compound & space group & system & method & remark & result \\
\hline
BaInGa2Ge & Imm2, no. 44 & - & DFT-r2SCAN & - & mean Bader basin volume (Ba) 27.2 Å³; mean Bader basin volume (In) 24.8 Å³; mean Bader basin volume (Ga) 22.5 Å³; mean Bader basin volume (Ge) 26.4 Å³ \\
Rb2CoPt2S4 & C2/m, no. 12 & - & r2SCAN+rVV10 & - & energy above hull 25 meV/atom; cohesive energy 4.28 eV/atom; density 5.81 g/cm³; formation energy with spin-orbit coupling -0.804 eV/atom \\
K2Pb2Se2S & C2/m & - & r2SCAN+rVV10 shifted to the HSE06 gap & - & refractive index at 589 nm (at 26° from c) 2.56; refractive index at 589 nm (along b) 2.89; refractive index at 589 nm (at 50° from a) 3.76 \\
ScAgHfS4 & Imma, no. 74 & -1% uniaxial strain along [010] & PET-OMAD-S (machine-learned potential) & - & energy relative to the unstrained cell 0.397 meV/atom; uniaxial stress, positive in tension -0.601 GPa \\
Ta3W4C3 & I4/mmm, no. 139 & - & DFT-r2SCAN & - & density 16.62 g/cm³; cohesive energy 8.27 eV/atom; states at Fermi level 0.27 per eV per atom \\
PdAuH & R3m, no. 160 & - & r2SCAN with the coupling to phonons & - & Sommerfeld coefficient γ in r2SCAN 2.23 mJ/(mol K²) \\
Sr6Au3Zn & P21/m, no. 11 & - & DFT-r2SCAN & - & states at the Fermi level 0.66 per eV per atom \\
Ca2Mn3O8 & C2/m, no. 12 & - & r2SCAN+U & - & elastic constant (C11) 222 GPa; elastic constant (C12) 74.9 GPa; elastic constant (C13) 99.3 GPa; elastic constant (C22) 258 GPa; elastic constant (C23) 112 GPa; elastic constant (C33) 251 GPa \\
Ta3W(110) slab & Cmcm, no. 63 & outermost layer 2 Ta, subsurface TaW & DFT-r2SCAN & - & work function 3.90 eV \\
V2PtGe & P4/mmm, no. 123 & - & DFT-r2SCAN & - & theoretical band gap with spin-orbit coupling 0.00 eV \\
ZnMn2O4 & I41/amd & at 600 K & r2SCAN+U & - & cubic forces at classical thermal displacements percent of harmonic 23; four phonon percent of heat carrying phonons scattering 10; tunnelling percent of conductivity 8 \\
La3CuSnSe7 & P63 & -1% biaxial strain in the (0001) plane & DFT-HSE06 & - & theoretical band gap 2.19 eV \\
α-B2O3 & - & B–O antisite pair, charge: 0 & DFT-r2SCAN & ends as another defect, in which an exchanged atom lies far from the site that it was given & energy to exchange two nearby atoms 8.30 eV \\
ZrPtGa & P-62m, no. 189 & - & DFT-r2SCAN & - & elastic constant (C11) 278 GPa; elastic constant (C12) 111 GPa; elastic constant (C13) 134 GPa; elastic constant (C33) 221 GPa; elastic constant (C44) 88.0 GPa \\
Ag3SnGe3SiP6 & Fmm2, no. 42 & gap: HSE06, wavelength: 365, period: 100, width: 27, height: 150 & Meep, on r2SCAN with the gap of HSE06 & - & wire-grid extinction ratio at 365 nm 58.3 dB; wire-grid transmittance at 365 nm 65 % \\
KLiO & Cmce, no. 64 & - & DFT-r2SCAN & - & electron Frohlich coupling 2.99; electron polaron binding 141 meV; electron polaron mass 0.89 m_e; mean longitudinal polar phonon 45 meV \\